| compound | space group | case | functional | remark | result |
|---|---|---|---|---|---|
| rhombohedral BaSiF6 (barium fluosilicate) | R-3m, no. 166 | (11-20)-oriented surface, 2 F termination above BaSiF2 | r²SCAN | - | surface relaxation Δz of the outer F atoms (relative to the slab center, outward positive) 0.01 angstrom |
| As2Te3 | P21/m | - | r2SCAN+rVV10 | - | energy cost of exfoliation per unit area (ΔE_exf) 21.0 meV Å⁻²; E_exf 60 meV/atom; monolayer ionization potential 5.08 eV |
| CaBi2PdO6 | R3 | electrons | HSE06 + spin-orbit coupling | - | S (600 K, doping 1e+18 cm⁻³) -673 μV/K; S (600 K, doping 1e+19 cm⁻³) -475 μV/K; S (600 K, doping 1e+20 cm⁻³) -280 μV/K; S (600 K, doping 1e+21 cm⁻³) -110 μV/K |
| SrIn2P2 | P63/mmc | Se on P's site, in the growth that favours it most | r2SCAN+rVV10 with HSE06 band edges | further charges may be stable | formation energy for E_F in the middle of the band gap 1.27 eV |
| orthorhombic RuP (ruthenium monophosphide) | Pnma, no. 62 | - | r²SCAN | - | Ru 4d orbital occupancy per atom 7.4; occupied Ru 4d band centre relative to E_F -3.14 eV; P 3p orbital occupancy per atom 3.3; occupied P 3p band centre relative to E_F -5.17 eV |
| trigonal Pt2SnSe3 | P-3m1, no. 164 | - | r²SCAN | - | ħω_p (intraband, unscreened) 3.69 eV; smallest principal value of unscreened ħω_p 3.22 eV; lowest plasmon excitation energy 19.34 eV; fraction of incident sunlight absorbed by an opaque specimen 44 %; daylight transmittance of a 10 nm film 27 %; hyperbolic window width 0.00 eV |
| tetragonal SrCu2F8 | I-4, no. 82 | - | r²SCAN | - | electron eff. mass (ab plane) 12 mₑ |
| Cmcm NiB(010) on I-4 ZnGa2S4(100) | - | - | r2SCAN+rVV10 | this method failed a lab check: work of separation | work of separation per unit area 0.73 J/m^2 |
| orthorhombic ThReB4 | Cmmm, no. 65 | (1 1 0)-oriented surface, 2 B termination above Th | r²SCAN | - | work function φ 3.79 eV |
| Cu2Ga2SeS3 | C2 | - | r²SCAN | - | bulk modulus K 81 GPa |
| SnTe(110) (Fm-3m) covered by La2BiO2(103) (I4/mmm) | - | - | r2SCAN+rVV10 | - | shortest interfacial contact distance 2.27 angstrom; interface dipole barrier -1.10 eV |
| cubic Mg3HgSe4 | P-43m, no. 215 | +1.6% (111) biaxial strain | GGA-PBEsol | - | minimum optical phonon frequency ω_min at the Γ point (imaginary modes negative) 40.38 1/cm; average lattice thermal conductivity at 300 K 3.213 W/(m K); κ_L perpendicular to c at 300 K 3.217 W/(m K); c-axis lattice thermal conductivity at 300 K 3.204 W/(m K); isotopically pure lattice thermal conductivity κ_pure at 300 K, averaged over x, y and z 3.291 W/(m K) |
| orthorhombic YMnS3 | Pnma, no. 62 | - | HSE06 | - | theoretical bandgap 0.00 eV |
| rhombohedral Sr2Mg6AgZn | R-3m, no. 166 | - | r²SCAN | - | modulus of elasticity in shear 20.7 GPa; modulus of elasticity 51.5 GPa; ν 0.25; ρ_calc 2.97 g/cm^3; K 33.8 GPa; universal elastic anisotropy (A_U) 1.3 |
| amorphous As29Ge15S46Te10 | - | - | r2SCAN with HSE06's shift | a learned potential made the glass; this method failed a lab check: Tauc gap, between like materials | theoretical optical band gap E_g from the Tauc plot 1.506 eV |
| triclinic Ca(AsF6)F | P-1, no. 2 | - | r²SCAN | - | EFG tensor eigenvalue V_zz for Ca 2.88 ×10²¹ V/m²; EFG asymmetry (Ca) 0.29; size of the Ca NMR quadrupolar coupling C_Q 2.84 MHz; highest nuclear quadrupole resonance frequency of calcium 0.603 MHz; EFG tensor eigenvalue V_zz for As -5.76 ×10²¹ V/m²; EFG asymmetry (As) 0.17 |